Calculated properties

PBE gives LiFeAs (Pnma) (transition: Néel) a magnetic energy difference E_disordered − E_ordered of 73 meV per spin, a ratio of spin-disordered to spin-ordered local moment magnitude of 94 % and a pressure change ΔP induced by magnetic disorder of -0.4 GPa.